According to r²SCAN, orthorhombic As₂O₅ has an rms atomic displacement of arsenic per Cartesian direction at 298 K of 0.061 Å and an rms atomic displacement of oxygen per Cartesian direction at 298 K of 0.089 Å.
At the r2SCAN+DMFT at 600 K with a fixed double counting, paramagnetic level, Co₅SiB₂ [I4/mcm, #140] (double counting: fixed, bands: r2scan, kelvin: 600) shows a DMFT spectral gap in the paramagnetic state of 0.0 eV, a maximum single-axis long-lived local moment of the paramagnetic phase from DMFT of 0.33 μB and a largest single-axis instantaneous local moment from dynamical mean-field theory of 1.42 μB.
According to r²SCAN, YIr₂Ga₅ [Immm, #71] has a shear modulus G of 29.6 GPa, a Young's modulus (Y) of 81.6 GPa, a lateral contraction ratio ν of 0.38, a density of 9.72 g cm⁻³, a bulk modulus B of 109 GPa and an AU of 2.5.
At the r2SCAN+rVV10 level, CdZn₂Se₃ [Cc, #9] shows an energy above the convex hull of 7 meV atom⁻¹, a crystal binding energy relative to isolated atoms of 2.92 eV per atom and a density of 5.48 g cm⁻³.